compound & symmetry & functional & remark & total spin moment [μB/formula unit] \\
\hline
Bi$_{7}$GeRu$_{16}$O$_{48}$ & P$\bar{3}$1m & DFT-r2SCAN & - & 0.00 \\
LiAl5Sb5I & Pmn21 & HSEsol & - & 0.00 \\
selenium(I) bromide & R$\bar{3}$ & r2SCAN+D4 & - & 0.00 \\
K4CuF5 & R-3m & r2SCAN+rVV10 & - & 0.00 \\
Ba$_{3}$Ag$_{3}$Bi$_{2}$Sb & P$\bar{6}$m2 & DFT-HSE06 & - & 0.00 \\
TiNiAl & Cmcm & DFT-r2SCAN & - & 0.00 \\
clinopyroxene NaGe$_{2}$VO$_{6}$ & - & DFT-r2SCAN & - & 0.00 \\
LiFe4N4 & P21/m & DFT-r2SCAN & - & 0.00 \\
LiMnIrO6 & P-31c & DFT-r2SCAN & doubtful; another spin order may be lower & 1.00 \\
Ag$_{10}$GaAl$_{5}$F$_{28}$ & P4/m & r2SCAN+rVV10 & - & 0.00 \\
SiN$_{2}$ & Pa$\bar{3}$ & DFT-r2SCAN & - & 0.00 \\
Hf$_{2}$TaInC$_{2}$ & P6$_{3}$/mmc & DFT-r2SCAN & - & 0.00 \\
Ba$_{5}$LaTh$_{25}$P$_{32}$ & P3m1 & DFT-r2SCAN & - & 0.00 \\
CaCo$_{5}$Zn$_{7}$ & Imm2 & DFT-r2SCAN & - & 6.99 \\
Cs$_{2}$CrF$_{2}$I$_{4}$ & I4/mmm & DFT-HSE06 & another spin order may be lower & 2.91 \\
CoAg$_{7}$ & Fmmm & BEEF-vdW & - & 0.00 \\
MnPtPdNi5 & Pmmm & DFT-r2SCAN & another spin order may be lower & 8.17 \\
KCu$_{3}$Te$_{2}$ & P$\bar{1}$ & DFT-r2SCAN & - & 0.00 \\
Heusler MnCo$_{2}$Ge & - & HISS & - & 8.01 \\
LiSnTe$_{2}$ & I4$_{1}$/amd & DFT-r2SCAN & - & 0.00 \\
potassium metatitanate & Cmcm & r2SCAN+rVV10 & - & 0.00 \\
KGd(CO$_{3}$)$_{2}$ & C2/c & r2SCAN+rVV10 & the magnetic order is undecided & 0.00 \\
Cu2FeSiS4 & Pmn21 & DFT-r2SCAN & - & 0.00 \\
MnFeCo$_{6}$ & Cmmm & DFT-PBEsol & doubtful; another spin order may be lower & 7.38 \\
K$_{4}$BaSb$_{2}$ & R$\bar{3}$m & r2SCAN+rVV10 & - & 0.00 \\
CuCoRhS4 & P4122 & DFT-r2SCAN & - & 0.00 \\
BiScSe$_{3}$ & R3m & r2SCAN+rVV10 & - & 0.00 \\
Ca$_{3}$Zr$_{4}$V(AsO$_{4}$)$_{8}$ & Fmm2 & B3LYP & the magnetic order is undecided & 3.00 \\
LiCa$_{2}$C$_{6}$S$_{2}$ & R3m & DFT-PBEsol & - & 0.00 \\
Sr$_{2}$CdS$_{3}$ & P2/m & r2SCAN+rVV10 & - & 0.00 \\
WFe & Cmmm & DFT-PBE & - & 0.00 \\
Y$_{2}$SiTe & R$\bar{3}$m & DFT-r2SCAN & - & 0.00 \\